First-principles data

Within WC, Mg2LuSbO6 [R3] (remark: doubtful: it includes the strain energy of another functional's geometry) is found to have an enthalpy of formation of -2.5 eV per atom. Within BLYP, bismuth tetrathiophosphate [Ibca, #73] is found to have an enthalpy of formation of -0.3 eV per atom. Within DFT-r2SCAN, Mg2PdAu6 [C2/m] is found to have an enthalpy of formation of -0.4 eV per atom. Within DFT-r2SCAN, Ni5Ir4 [I4/mmm, #139] is found to have an enthalpy of formation of 0.0 eV per atom. Within r2SCAN+rVV10, ordered K0.5Li0.5PuCl4 [P2/m, #10] is found to have an enthalpy of formation of -2.3 eV per atom. Within DFT-HSE06, TaSb2N3 [P4/mmm, #123] is found to have an enthalpy of formation of 0.8 eV per atom. Within DFT-r2SCAN, YGe6Te2 [R-3m, #166] is found to have an enthalpy of formation of -0.4 eV per atom. Ti4PdCu [I422, #97] was studied in vdW-DF2, where its enthalpy of formation equals -0.1 eV per atom. Na2Pb2Te3 [R-3m, #166] was studied in r2SCAN+rVV10, where its enthalpy of formation equals -0.7 eV per atom. CaAgZn10 [Pmmm, #47] was studied in DFT-r2SCAN, where its enthalpy of formation equals -0.1 eV per atom. Cs3SbBr7 [P4/mbm] was studied in r2SCAN+rVV10, where its enthalpy of formation equals -1.4 eV per atom. matlockite-type bismuth(III) oxybromide was studied in SCAN, where its enthalpy of formation equals -1.1 eV per atom. Measurements on BiOBr (P4/nmm) find a formation enthalpy of -297 kJ/mol. BaGaBi [P3m1, #156] was studied in DFT-r2SCAN, where its enthalpy of formation equals -0.7 eV per atom. Within DFT-r2SCAN, Pd3Sn4 [C2/m, #12] is found to have an enthalpy of formation of -0.4 eV per atom. Within DFT-HSE06, VNiSi [P63/mmc] (remark: doubtful: it includes the strain energy of another functional's geometry) is found to have an enthalpy of formation of -0.5 eV per atom. La7FeBr12 [R-3, #148] was studied in r2SCAN+rVV10, where its enthalpy of formation equals -1.8 eV per atom. protactinium(V) oxybromide [C2/m, #12] was studied in r2SCAN+rVV10, where its enthalpy of formation equals -2.3 eV per atom. Within r2SCAN+rVV10, ZrNiZnAl [P-6m2] is found to have an enthalpy of formation of -0.5 eV per atom.